formula	symmetry	method	unit cell volume (hexagonal axes, 36 atoms) [Å³]	volume per atom [Å³]
In5AlSb6	R3, No. 146	SevenNet-0 (machine-learned potential)	1278	35.49